Calculated properties

crystal  symmetry  method  theoretical energy band gap [eV]
Hf2 N4 O1 S1 Ti2  Amm2  HSE06  1.64